rhombohedral Al4NiSrSi2 (space group R-3m, no. 166); r²SCAN; total spin moment: 0.00 μB per formula unit